Calculated properties

Within DFT (r2SCAN), Ba2PdSiC6 (P-6m2) is found to have a solar absorptance of a flat surface of 44 %, a localised surface plasmon Q factor (−ε1/ε2) for 633 nm light of 1.02, a power reflection coefficient at 633 nm of 55 %, a light transmittance τv of a layer of thickness 10 nm under daylight illumination of 61 % and a polarization-dependent reflectance difference (633 nm) of 51 points.
BaSrNi4P4 (P4/mmm) was studied in DFT (r2SCAN), where its solar absorptance of a flat surface equals 44 %, its localised surface plasmon Q factor (−ε1/ε2) for 633 nm light equals 0.29, its power reflection coefficient at 633 nm equals 44 %, its light transmittance τv of a layer of thickness 10 nm under daylight illumination equals 54 %, its polarization-dependent reflectance difference (633 nm) equals 29 points and its intermediate principal plasma energy normalized to the largest equals 1.
Within r²SCAN+rVV10, CsNbPo3 (P63/mmc) is found to have a solar absorptance of a flat surface of 62 %, a localised surface plasmon Q factor (−ε1/ε2) for 555 nm light of 0.00, a power reflection coefficient at 555 nm of 27 %, a light transmittance τv of a layer of thickness 10 nm under daylight illumination of 60 % and a polarization-dependent reflectance difference (555 nm) of 13 points.
Within DFT (r2SCAN), Y2Se (P-3m1, no. 164) is found to have a solar absorptance of a flat surface of 58 %, a localised surface plasmon Q factor (−ε1/ε2) for 633 nm light of 0.00, a power reflection coefficient at 633 nm of 33 %, a light transmittance τv of a layer of thickness 10 nm under daylight illumination of 42 %, a polarization-dependent reflectance difference (633 nm) of 4 points and an average interband ε2 from 800 to 2500 nm of 21.3.
Within DFT (r2SCAN), C16 copper dialuminide is found to have a solar absorptance of a flat surface of 22 %, a localised surface plasmon Q factor (−ε1/ε2) for 800 nm light of 0.74, a power reflection coefficient at 800 nm of 72 %, a light transmittance τv of a layer of thickness 10 nm under daylight illumination of 11 % and a polarization-dependent reflectance difference (800 nm) of 12 points.
Within r²SCAN+rVV10, CuHg2Se (R-3m, no. 166) is found to have a solar absorptance of a flat surface of 47 %, a localised surface plasmon Q factor (−ε1/ε2) for 633 nm light of 0.47 and a power reflection coefficient at 633 nm of 33 %.
CaPtN (Pmmm, no. 47) was studied in r²SCAN+rVV10, where its solar absorptance of a flat surface equals 46 %, its localised surface plasmon Q factor (−ε1/ε2) for 633 nm light equals 0.12, its power reflection coefficient at 633 nm equals 46 % and its polarization-dependent reflectance difference (633 nm) equals 67 points.
Within DFT (r2SCAN), YNiP (I41md) is found to have a solar absorptance of a flat surface of 52 %, a localised surface plasmon Q factor (−ε1/ε2) for 633 nm light of 0.17 and a power reflection coefficient at 633 nm of 50 %.
SrPt2Ge2 (P4/nmm, no. 129) was studied in r²SCAN+rVV10, where its solar absorptance of a flat surface equals 35 %, its intermediate principal plasma energy normalized to the largest equals 1 and its average 400–700 nm optical absorption per particle volume for a small spherical nanoparticle in water equals 29.9 μm² per μm³.
Within DFT (r2SCAN), Mg3In (I4/mmm, no. 139) is found to have a solar absorptance of a flat surface of 14 %, a localised surface plasmon Q factor (−ε1/ε2) for 300 nm light of 4.14, a power reflection coefficient at 300 nm of 86 %, a light transmittance τv of a layer of thickness 10 nm under daylight illumination of 19 % and a polarization-dependent reflectance difference (300 nm) of 4 points.
Within DFT (r2SCAN), Sr2In5Al (P4/mmm) is found to have a solar absorptance of a flat surface of 18 %, a localised surface plasmon Q factor (−ε1/ε2) for 532 nm light of 2.00, a power reflection coefficient at 532 nm of 82 %, a light transmittance τv of a layer of thickness 10 nm under daylight illumination of 25 % and a polarization-dependent reflectance difference (532 nm) of 0 points.
Within DFT (r2SCAN), Mg6Ta2CdC (P-3m1, no. 164) is found to have a solar absorptance of a flat surface of 23 %, a localised surface plasmon Q factor (−ε1/ε2) for 532 nm light of 1.30, a power reflection coefficient at 532 nm of 78 % and a light transmittance τv of a layer of thickness 10 nm under daylight illumination of 22 %.
BaZn2Al2 (P4/nmm, no. 129) was studied in DFT (r2SCAN), where its solar absorptance of a flat surface equals 39 %, its localised surface plasmon Q factor (−ε1/ε2) for 532 nm light equals 0.21, its power reflection coefficient at 532 nm equals 54 % and its light transmittance τv of a layer of thickness 10 nm under daylight illumination equals 24 %.
Ca3MgPt2 (P2_1/m, no. 11) was studied in r²SCAN+rVV10, where its solar absorptance of a flat surface equals 40 % and its average 400–700 nm optical absorption per particle volume for a small spherical nanoparticle in water equals 30.0 μm² per μm³.
Within DFT (r2SCAN), LuAl2B6 (P6/mmm) is found to have a solar absorptance of a flat surface of 46 %, a localised surface plasmon Q factor (−ε1/ε2) for 633 nm light of 0.32 and a power reflection coefficient at 633 nm of 51 %.
Within DFT (r2SCAN), MgPd2Sb (Fm-3m) is found to have a solar absorptance of a flat surface of 43 %, a localised surface plasmon Q factor (−ε1/ε2) for 633 nm light of 0.00, a power reflection coefficient at 633 nm of 39 % and a light transmittance τv of a layer of thickness 10 nm under daylight illumination of 27 %.
Li2Sc2Zr2Pt5 (I4/mmm, no. 139) was studied in DFT (r2SCAN), where its solar absorptance of a flat surface equals 42 %, its localised surface plasmon Q factor (−ε1/ε2) for 633 nm light equals 0.47, its power reflection coefficient at 633 nm equals 53 %, its light transmittance τv of a layer of thickness 10 nm under daylight illumination equals 46 %, its polarization-dependent reflectance difference (633 nm) equals 9 points and its intermediate principal plasma energy normalized to the largest equals 1.
SrY3Bi4 (Pm-3m, no. 221) was studied in DFT (r2SCAN), where its solar absorptance of a flat surface equals 61 %, its localised surface plasmon Q factor (−ε1/ε2) for 633 nm light equals 0.00 and its power reflection coefficient at 633 nm equals 33 %.
Within r²SCAN+rVV10, BaPd2P4 (I4/mmm, no. 139) is found to have a solar absorptance of a flat surface of 57 %, a localised surface plasmon Q factor (−ε1/ε2) for 633 nm light of 0.00 and a power reflection coefficient at 633 nm of 40 %.
Within DFT (r2SCAN), HfRh (Pm-3m, no. 221) is found to have a solar absorptance of a flat surface of 38 %, a localised surface plasmon Q factor (−ε1/ε2) for 633 nm light of 0.95, a power reflection coefficient at 633 nm of 60 %, a light transmittance τv of a layer of thickness 10 nm under daylight illumination of 59 %, a polarization-dependent reflectance difference (633 nm) of 0 points and an intermediate principal plasma energy normalized to the largest of 1.
Within r²SCAN+rVV10, CsKAu2 (P-6m2) is found to have a solar absorptance of a flat surface of 58 %, a localised surface plasmon Q factor (−ε1/ε2) for 1064 nm light of 1.53, a power reflection coefficient at 1064 nm of 50 %, a light transmittance τv of a layer of thickness 10 nm under daylight illumination of 88 % and a polarization-dependent reflectance difference (1064 nm) of 69 points.
CaAu (Pnma, no. 62) was studied in DFT (r2SCAN), where its solar absorptance of a flat surface equals 37 %, its localised surface plasmon Q factor (−ε1/ε2) for 633 nm light equals 1.13, its power reflection coefficient at 633 nm equals 66 %, its light transmittance τv of a layer of thickness 10 nm under daylight illumination equals 52 %, its polarization-dependent reflectance difference (633 nm) equals 28 points and its intermediate principal plasma energy normalized to the largest equals 0.92.
CaMg4Pd (Cmcm, no. 63) was studied in DFT (r2SCAN), where its solar absorptance of a flat surface equals 16 %, its localised surface plasmon Q factor (−ε1/ε2) for 532 nm light equals 2.12, its power reflection coefficient at 532 nm equals 79 %, its light transmittance τv of a layer of thickness 10 nm under daylight illumination equals 43 % and its polarization-dependent reflectance difference (532 nm) equals 4 points.
Ba4Sb4I3 (I4/mmm, no. 139) was studied in DFT (r2SCAN), where its solar absorptance of a flat surface equals 51 %, its localised surface plasmon Q factor (−ε1/ε2) for 633 nm light equals 0.00, its power reflection coefficient at 633 nm equals 42 % and its light transmittance τv of a layer of thickness 10 nm under daylight illumination equals 67 %.